Simulation summary

We ran r²SCAN on CaNi5Cu7 (Imm2) and found that its stiffness coefficient c44 is 37.6 GPa, its stiffness coefficient c55 is 53.6 GPa and its stiffness coefficient c66 is 56.2 GPa. When U3Co4Ge7 (I4/mmm) is calculated with r²SCAN, the total spin moment M_spin with spin–orbit coupling (SOC) is 1.41 μB per formula unit. When hexagonal BaI2 is calculated with r²SCAN+rVV10, the per-atom electron population of the occupied Ba(5p) states is 6.0, the occupied Ba 5p band center relative to the valence band maximum is -12.33 eV, the per-atom electron population of the occupied I(5p) states is 5.7 and the occupied I 5p band center relative to the valence band maximum is -1.27 eV. We ran r²SCAN+SOC on electrons in monoclinic BaBiO3 (C2/m) (remark: The undoped crystal's own electrons and holes change the coefficient by 10 μV/K or more up to 10¹⁸ per cm³ at 300 K, up to 10¹⁹ at 600 K and up to 10²⁰ at 900 K, and the second set's often at heavier doping and lower temperature too. Those values hang on the gap, and on giving electrons and holes the same relaxation time. r2SCAN usually makes a gap too narrow. HSE06 gives these bands a gap of 0.59 eV) and found that its thermoelectric power (TEP) at 600 K with doping of 1e+18 per cubic centimetre is -80 μV/K, its thermoelectric power (TEP) at 600 K with doping of 1e+19 per cubic centimetre is -167 μV/K and its thermoelectric power (TEP) at 600 K with doping of 1e+20 per cubic centimetre is -136 μV/K.